Simulation summary

When Ni$_{2}$In$_{2}$SnSb (P-4m2, tetragonal) is calculated with r²SCAN, the volume of the unit cell is 119.5 Å³, the number of atoms in the cell is 6 and the volume per atom is 19.92 Å³. When Hf$_{2}$Si$_{2}$TeSe (P4mm, tetragonal) is calculated with PBEsol, the volume of the unit cell is 115.9 Å³ and the number of formula units Z is 1. When BaSrZrTiO$_{6}$ (Pmm2, orthorhombic) is calculated with MACE-MPA-0 (machine-learned potential), the volume of the unit cell is 141.1 Å³, the number of formula units Z is 1 and the volume per atom is 14.11 Å³. When Co$_{3}$RhIrPt (R3, rhombohedral) is calculated with r²SCAN, the volume of the unit cell (hexagonal axes) is 232.7 Å³ and the number of formula units Z is 3.